DFT results

NbRh7 [Fm-3m] by r2SCAN meta-GGA -> spin polarization of the current (negative for minority spin) 0.00 %, lowest plasma frequency ω_p along any direction 6.53 eV, free-carrier plasma frequency along the direction where it is highest 6.53 eV, resistivity–MFP product 6.4 10⁻¹⁶ Ω m², (ρλ)_min (best transport axis) 6.4 10⁻¹⁶ Ω m², (ρλ)_max (worst axis) 6.4 10⁻¹⁶ Ω m²
CoBO3 [R-3c], Co-site vacancy (VCo), assuming phase equilibrium with the bulk decomposition products by r2SCAN with HSE06 band edges -> formation energy at the VBM for charge state -3 10.94 eV
NbWZn4 [F-43m] by r2SCAN meta-GGA -> theoretical E_g (with SOC) 0.00 eV
MgHSe [C2/m] by HSE06 hybrid DFT -> theoretical lowest direct bandgap 4.20 eV, theoretical E_g (with SOC) 4.12 eV
Sc2AlO [P6_3/mmc] by r2SCAN meta-GGA -> heat of formation -1.77 eV per atom
La2IrO5 [I4/m], at 5 GPa by r2SCAN meta-GGA -> volumetric strain -3.331 %
NiTeO4 [Imma] by r2SCAN+U shifted to the HSE06 gap -> photon energy hν at the 1 per micron onset of direct absorption 3.82 eV, theoretical absorption onset energy minus bandgap 1.00 eV, photon energy hν at the 10 per micron onset of direct absorption 4.65 eV, direct absorption coefficient at 589 nm 0.00 per μm, theoretical maximum power conversion efficiency of a 0.5 μm thick solar cell from direct absorption 0.9 %
YScRhPt [P4mm] by r2SCAN meta-GGA -> a-axis lattice constant 3.345 angstrom, cell length c 6.727 angstrom, ρ_calc 9.531 g/cc, avg. NN distance r_NN 2.859 angstrom, shortest interatomic distance 2.813 angstrom